Simulation summary

With r2SCAN, we obtain for TaAu2 (I4/mmm) a total magnetic moment of 0.00 μB/formula unit.

With r2SCAN+U, we obtain for Hf2MoO6 (Pbcn) (remark: the magnetic order is undecided) a total magnetic moment of 2.00 μB/formula unit.

With r2SCAN+U, we obtain for manganese monoxide (MnO) (Pm) a total magnetic moment of 0.00 μB/formula unit.

With r2SCAN+U, we obtain for tetragonal molybdenum dioxide a total magnetic moment of 2.00 μB/formula unit.

With r2SCAN+rVV10, we obtain for CoAu$_{2}$Mo$_{2}$Te$_{5}$ (R-3m) (remark: the magnetic order is undecided) a total magnetic moment of 1.61 μB/formula unit.

Calculations on LiBaAgVSe$_{4}$ (I-4) with PBEsol (remark: another spin order may be lower) yield a total magnetic moment of 1.00 μB/formula unit.

With r2SCAN+rVV10, we obtain for Ti2NbPd (P4/mmm) a total magnetic moment of 0.00 μB/formula unit.

Calculations on BaMnSi$_{2}$O$_{6}$ (C2/c) with r2SCAN+U yield a total magnetic moment of 0.00 μB/formula unit.

Calculations on L12 Fe$_{3}$Ga with PBE yield a total magnetic moment of 6.89 μB/formula unit.

Calculations on CrGe$_{3}$ (P6/mmm) with r2SCAN yield a total magnetic moment of 0.00 μB/formula unit.

Calculations on SrBe2N2 (I4/mcm) with HSE06 yield a total magnetic moment of 0.00 μB/formula unit.

With PBE+U, we obtain for In$_{3}$MnF$_{6}$ (P4/mnc) (remark: another spin order may be lower) a total magnetic moment of 4.0 μB/formula unit.

Calculations on ScSe$_{2}$ (C2/m) with r2SCAN yield a total magnetic moment of 0.00 μB/formula unit.

Calculations on Cs$_{2}$Ga$_{2}$Sb$_{2}$O$_{7}$ (P-3m1) with r2SCAN yield a total magnetic moment of 0.00 μB/formula unit.

With HSE06, we obtain for DyCuP$_{2}$ (I-4m2) (remark: another spin order may be lower) a total magnetic moment of 5.02 μB/formula unit.

With r2SCAN+rVV10, we obtain for Ca$_{5}$Cu$_{2}$Ga$_{2}$As$_{4}$S$_{2}$ (R-3m) a total magnetic moment of 0.00 μB/formula unit.

Calculations on TlAg$_{15}$Ga$_{16}$Se$_{24}$S$_{8}$ (P1) with HSE06 yield a total magnetic moment of 0.00 μB/formula unit.

With r2SCAN+rVV10, we obtain for La2MgSnO6 (P21/c) a total magnetic moment of 0.00 μB/formula unit.

Calculations on CsRb$_{4}$P$_{4}$ (C2/m) with r2SCAN+rVV10 yield a total magnetic moment of 0.00 μB/formula unit.

With r2SCAN, we obtain for MoMnGe (I4/mmm) a total magnetic moment of 0.00 μB/formula unit.

Calculations on Mg$_{4}$MnGe$_{3}$O$_{12}$ (R-3) with r2SCAN+U yield a total magnetic moment of 0.00 μB/formula unit.

With r2SCAN+rVV10, we obtain for Y$_{3}$Te$_{2}$ (P-3m1) (remark: the magnetic order is undecided) a total magnetic moment of 0.55 μB/formula unit.

With HSE06, we obtain for TaCo (Pm-3m) (remark: not the ground state) a total magnetic moment of 1.93 μB/formula unit.

Calculations on CsAgUTeS$_{2}$ (Cmcm) with r2SCAN+rVV10 (remark: the magnetic order is undecided) yield a total magnetic moment of 2.00 μB/formula unit.

Calculations on Zr$_{2}$BeCdAl$_{2}$ (Cmcm) with PBE yield a total magnetic moment of 0.00 μB/formula unit.

Calculations on Cs$_{2}$K$_{3}$Cu$_{7}$P$_{4}$ (P-3m1) with r2SCAN yield a total magnetic moment of 0.00 μB/formula unit.

With r2SCAN+rVV10, we obtain for NaLiAgTaS$_{4}$ (I222) a total magnetic moment of 0.00 μB/formula unit.

With LDA+U, we obtain for spinel tricobalt tetroxide (remark: other calculations of this phase find no net moment) a total magnetic moment of 3.42 μB/formula unit.

With HSE06, we obtain for beta-lithium metatitanate (C2/c) a total magnetic moment of 0.00 μB/formula unit.

Calculations on Zr$_{2}$Ru$_{3}$SiTe (R3m) with r2SCAN yield a total magnetic moment of 0.00 μB/formula unit.

Calculations on KZn2(BO3)Cl2 (R32) with r2SCAN yield a total magnetic moment of 0.00 μB/formula unit.

Calculations on LaMn$_{2}$Ge$_{2}$ (Fmmm) with PBEsol (remark: another spin order may be lower) yield a total magnetic moment of 3.77 μB/formula unit.